DFT results

With PET-MAD-S 1.6 (machine-learned potential), we obtain for C2 Ge2 Pb5 Sn1 (R3m, #160) a unit cell volume (hexagonal axes) of 778.4 Å³ and a number of formula units Z of 3.
With MACE-MPA-0 (machine-learned potential), we obtain for BaZrAl8 (C2/m) a unit cell volume (20 atoms) of 415.2 Å³ and a volume per atom of 20.76 Å³.
With rev-vdW-DF2, we obtain for Re4 Se1 Te7 (P3m1, #156) a unit cell volume (12 atoms) of 303.5 Å³.
With HSE06, we obtain for Ca2 O6 Pb1 Zr1 (C2/m, #12) a unit cell volume (Z = 2) of 268.4 Å³.
Calculations on Cd3 Mg1 S2 Se2 (Cmmm, #65) with PBEsol yield a unit cell volume of 328.2 Å³, a number of atoms in the cell of 16 and a volume per atom of 20.51 Å³.
With r2SCAN, we obtain for TiAl (R-3m) a unit cell volume (hexagonal axes, 6 atoms) of 99.68 Å³.
Calculations on Ni1 Pt1 Si2 (Cc, #9) with PBE yield a unit cell volume of 443.5 Å³ and a number of atoms in the cell of 32.
With r2SCAN+SOC, we obtain for La2 Ni3 Si1 (P-6m2, #187) a unit cell volume (Z = 1) of 118.5 Å³.
With MACE-MPA-0 (machine-learned potential), we obtain for K1 Na1 Nb2 Se6 (Cmm2, #35) a unit cell volume of 541.3 Å³ and a number of atoms in the cell of 20.
With r2SCAN+rVV10, we obtain for LaCuZnAs2 (P3m1) a unit cell volume (Z = 1) of 104.4 Å³.
Calculations on F1 Hg1 (I4/mmm, #139) with revPBE yield a unit cell volume of 192.3 Å³ and a number of atoms in the cell of 8.
With HSE06, we obtain for ZnHgSSe (P3m1) a unit cell volume of 98.17 Å³ and a number of formula units Z of 1.